crystal, symmetry, functional, result
InNbF8 (indium niobium fluoride), Amm2, PET-MAD-S 1.6+D3(BJ) (machine-learned potential), unit cell volume 246.3 Å³; number of formula units Z 2; volume per atom 12.32 Å³
Cr5NiS8 (chromium nickel sulfide), P2/m, DFT-PBEsol, unit cell volume 212.6 Å³; number of formula units Z 1
W5Si3-type Cr5Si3, -, SCAN, unit cell volume 388.5 Å³; number of atoms in the cell 32
zinc-blende CdTe, F-43m, DFT-PBEsol, unit cell volume 275.0 Å³; number of formula units Z 4